Cs4Ag2BiSb (space group Amm2, orthorhombic) / r²SCAN+rVV10 / hole eff. mass (b direction) 1.8 m₀ / effective mass of holes in the c direction 3.5 m₀ / a-axis hole effective mass 3.7 m₀
HoYGeI2 (space group P3m1, trigonal) / r²SCAN+rVV10 / hole effective mass mh* in the (001) plane 0.64 m₀ / effective mass of holes in the c direction 9.4 m₀
C4H12N4O7Zn (space group P-1, triclinic) / r²SCAN+rVV10 / hole eff. mass (3° from [011]) 4.5 m₀ / hole effective mass at 19 degrees from the direction perpendicular to the bc plane 6.3 m₀
NdTbBr5 (space group P21/m) / r²SCAN+rVV10 / hole eff. mass (b direction) 2.0 m₀ / effective mass of holes in the c direction 33 m₀
CrF4 (space group I41md) / r²SCAN+U / hole effective mass mh* in the (001) plane 8.0 m₀ / effective mass of holes in the c direction 14 m₀
LiHgInF6 (space group P42nm, tetragonal) / DFT-r2SCAN / hole effective mass mh* in the (001) plane 1.6 m₀
Zr2Pt2GaSb (space group I-42d, tetragonal) / DFT-r2SCAN / hole effective mass mh* in the (001) plane 1.1 m₀ / effective mass of holes in the c direction 1.4 m₀
Rb2CrCl5·H2O (space group Pnma, orthorhombic) / r²SCAN+U / effective mass of holes in the c direction 5.9 m₀ / a-axis hole effective mass 6.7 m₀ / hole eff. mass (b direction) 46 m₀
Rb6AlP3 (space group P21/m) / r²SCAN+rVV10 / hole effective mass at 6° from the c* axis 1.4 m₀ / hole eff. mass (b direction) 2.4 m₀ / hole mass 6° off the a-axis 2.9 m₀
GaNb4Te8 (space group R3m, rhombohedral) / r²SCAN+rVV10 / hole effective mass mh* in the (001) plane 4.8 m₀ / effective mass of holes in the c direction 1.9 m₀
HfZrS4 (space group C2/m, monoclinic) / r²SCAN+rVV10 / mh* (⊥ bc plane) 0.42 m₀ / effective mass of holes in the c direction 1.9 m₀ / hole eff. mass (b direction) 1.9 m₀
Ac4Co3FeO12 (space group P-1, triclinic) / r²SCAN+U / hole effective mass mh* at 3° from [001] 0.38 m₀ / hole eff. mass (21° from [110]) 0.59 m₀ / hole eff. mass (21° from [1−10]) 0.63 m₀
Li2MnBr6 (space group R-3) / r²SCAN+U+rVV10 / hole effective mass mh* in the (001) plane 2.9 m₀ / effective mass of holes in the c direction 0.60 m₀
Li3V2O4F2 (space group P21/m, monoclinic) / r²SCAN+U / a-axis hole effective mass 1.1 m₀ / hole eff. mass (b direction) 2.8 m₀
Cs5CuP2 (space group P63/mmc) / r²SCAN+rVV10 / hole effective mass mh* in the (001) plane 2.4 m₀ / effective mass of holes in the c direction 1.3 m₀
NaUI6 (space group C2) / r²SCAN+U / hole eff. mass (b direction) 1.2 m₀ / hole eff. mass (6° from [101]) 1.6 m₀ / hole eff. mass (6° from [10−1]) 12 m₀
C4H14Br4N2Pb (space group P-1) / r²SCAN+rVV10 / hole eff. mass (11° from [110]) 0.47 m₀ / hole eff. mass (9° from [1−10]) 0.49 m₀ / hole effective mass at 5° from the c* axis 1.1 m₀
TlAl3S5 (space group C2/m, monoclinic) / DFT-r2SCAN / hole effective mass at 6 degrees from the direction perpendicular to the bc plane 0.48 m₀ / hole effective mass mh* at 6° from [001] 1.9 m₀ / hole eff. mass (b direction) 2.3 m₀
AgPtO2 (space group C2/m, monoclinic) / DFT-r2SCAN / hole mass 2° off the a-axis 0.49 m₀ / hole eff. mass (b direction) 0.73 m₀ / hole effective mass at 2° from the c* axis 1.4 m₀
Zn3BeO4 (space group I-42m, tetragonal) / DFT-r2SCAN / hole effective mass mh* in the (001) plane 1.7 m₀ / effective mass of holes in the c direction 1.6 m₀
Na2Ca3NpO6 (space group C2/m, monoclinic) / DFT-r2SCAN / hole effective mass along [101] 15 m₀
La2CuInS5 (space group Pnma, orthorhombic) / DFT-r2SCAN / hole eff. mass (b direction) 0.95 m₀ / effective mass of holes in the c direction 4.9 m₀ / a-axis hole effective mass 10 m₀
Na6MnTe4 (space group P63mc) / r²SCAN+rVV10 / hole effective mass mh* in the (001) plane 3.1 m₀ / effective mass of holes in the c direction 0.89 m₀
Bi2MgSnO6 (space group P21/c, monoclinic) / DFT-r2SCAN / hole effective mass at 2° from the c* axis 1.3 m₀ / hole eff. mass (b direction) 1.9 m₀ / hole mass 2° off the a-axis 5.0 m₀